Computed values

DFT (PBEsol) predicts that Sr2CuF6 (strontium copper fluoride) in Cmce has a net magnetic moment of 1.00 μB/formula unit.
r²SCANh predicts that Sr2BeH6 in Fm-3m has a net magnetic moment of 0.00 μB/formula unit.
DFT-LDA predicts that ReFeGe (rhenium iron germanide) in P63/mmc (remark: another spin order may be lower) has a net magnetic moment of 1.89 μB/formula unit.
r²SCAN+rVV10 gives V2CrMoPt8 in Fmmm (remark: not the ground state; doubtful) a net magnetic moment of 0.87 μB/formula unit.
r2SCAN meta-GGA predicts that CsRuV2O8 in C2/m has a net magnetic moment of 0.00 μB/formula unit.
r2SCAN meta-GGA predicts that Hf2AuAl3 intermetallic in R-3m has a net magnetic moment of 0.65 μB/formula unit.
DFT (PBE) predicts that Zr2GeTe2 in R-3m has a net magnetic moment of 0.00 μB/formula unit.
r2SCAN meta-GGA predicts that LiY2RuO6 (lithium yttrium ruthenium oxide) in P21/c (remark: another spin order may be lower) has a net magnetic moment of 3.0 μB/formula unit.
r²SCAN+rVV10 predicts that CZSiS (Cu2ZnSiS4) in Pnma has a net magnetic moment of 0.00 μB/formula unit.
DFT (PBEsol) gives As3H4MnNS6 in R3 (remark: other calculations of this phase find no net moment) a net magnetic moment of 5.00 μB/formula unit.
r2SCAN meta-GGA predicts that Fe4Co3Ni in Pmmm (remark: another spin order may be lower) has a net magnetic moment of 18.09 μB/formula unit.
HISS gives MnHfBr6 in R-3 (remark: another spin order may be lower) a net magnetic moment of 5.00 μB/formula unit.
r2SCAN meta-GGA gives Sr3HfO5 (strontium hafnium oxide) in Pnma a net magnetic moment of 0.00 μB/formula unit.
BLYP predicts that Zr3MnO (zirconium manganese oxide) in Pm-3m (remark: another spin order may be lower) has a net magnetic moment of 2.74 μB/formula unit.
r2SCAN meta-GGA predicts that W2FeB2 (tungsten iron boride) in Immm (remark: the magnetic order is undecided) has a net magnetic moment of 0.00 μB/formula unit.
HSE06 hybrid DFT gives SrZrTeO6 in P312 a net magnetic moment of 0.00 μB/formula unit.
r²SCAN+U+rVV10 predicts that BCuF5 in C2/m (remark: the magnetic order is undecided) has a net magnetic moment of 1.00 μB/formula unit.
HSE06 hybrid DFT predicts that Ta2NbCr3N6 (tantalum niobium chromium nitride) in P31m (remark: another spin order may be lower) has a net magnetic moment of 5.06 μB/formula unit.
HSE06 hybrid DFT gives Ga2MgN4Si in I-42m a net magnetic moment of 0.00 μB/formula unit.
r2SCAN meta-GGA gives La3Ir2O in C2/c a net magnetic moment of 0.00 μB/formula unit.
r2SCAN meta-GGA predicts that MnCoAs in F-43m has a net magnetic moment of 3.0 μB/formula unit.
DFT (PBE) predicts that AcAsTe in Pnma has a net magnetic moment of 0.00 μB/formula unit.
r2SCAN meta-GGA gives CaIrO3 in C2/m (remark: the magnetic order is undecided) a net magnetic moment of 0.00 μB/formula unit.
r2SCAN meta-GGA predicts that LaGaSe2 (lanthanum gallium selenide) in R-3m has a net magnetic moment of 0.00 μB/formula unit.
r²SCAN+U predicts that K3UCl6 (potassium uranium chloride) in P21/c has a net magnetic moment of 3.0 μB/formula unit.
r2SCAN meta-GGA gives Rb2Fe5O8 (rubidium iron oxide) in C2 a net magnetic moment of 4.00 μB/formula unit.
DFT (PBE) predicts that Pd3Ga2 intermetallic in Pnma has a net magnetic moment of 0.00 μB/formula unit.
r2SCAN meta-GGA predicts that Y2Hf2NbN6 (yttrium hafnium niobium nitride) in C2/m has a net magnetic moment of 0.00 μB/formula unit.
DFT (PBEsol) gives AgAl4Au3Cu4Mn4 in P-43m (remark: another spin order may be lower) a net magnetic moment of 14.47 μB/formula unit.
r2SCAN meta-GGA gives SrNb2 intermetallic in Fd-3m a net magnetic moment of 0.00 μB/formula unit.
r²SCAN+rVV10 predicts that MgIn3N4 (magnesium indium nitride) in P-43m has a net magnetic moment of 0.00 μB/formula unit.
r2SCAN meta-GGA predicts that RbKSnO2 in P21/m has a net magnetic moment of 0.00 μB/formula unit.